Computed values

Hf3GeC (Cmcm, #63)
functional: the Boltzmann equation for a metal (on r2SCAN's electron-phonon coupling, with PBEsol's spin-orbit correction)
mean free path of electrons at 300 K in r2SCAN, with any correction for spin-orbit coupling: 5.4 nm
phonon-limited resistivity at 300 K in r2SCAN, with any correction for spin-orbit coupling: 29.37 μΩ cm
resistivity at 300 K of a square wire 8 nm wide in r2SCAN, with any correction for spin-orbit coupling: 24.8 μΩ cm
Drude lifetime of the electrons at 300 K in r2SCAN, with any correction for spin-orbit coupling: 10.3 fs
ratio of the highest to the lowest resistivity by direction: 2.66
phonon-limited resistivity at 300 K along the best direction: 17.21 μΩ cm

hexagonal MoP
functional: phonons alone in r2SCAN, at 300 K
mean free path of electrons at 300 K in r2SCAN, with any correction for spin-orbit coupling: 10.7 nm
phonon-limited resistivity at 300 K in r2SCAN, with any correction for spin-orbit coupling: 11.12 μΩ cm

CaZr3O (Cmcm, #63)
functional: phonons alone in r2SCAN, at 300 K
mean free path of electrons at 300 K in r2SCAN, with any correction for spin-orbit coupling: 5.7 nm
phonon-limited resistivity at 300 K: 42.88 μΩ cm

Zr10RhSb5 (I422)
functional: the Boltzmann equation for a metal (on r2SCAN's electron-phonon coupling, with PBEsol's spin-orbit correction)
mean free path of electrons at 300 K in r2SCAN, with any correction for spin-orbit coupling: 2.6 nm
phonon-limited resistivity at 300 K in r2SCAN, with any correction for spin-orbit coupling: 127.99 μΩ cm
resistivity at 300 K of a square wire 8 nm wide in r2SCAN, with any correction for spin-orbit coupling: 68.0 μΩ cm
Drude lifetime of the electrons at 300 K in r2SCAN, with any correction for spin-orbit coupling: 9.0 fs
ratio of the highest to the lowest resistivity by direction: 5.37
phonon-limited resistivity at 300 K along the best direction: 58.55 μΩ cm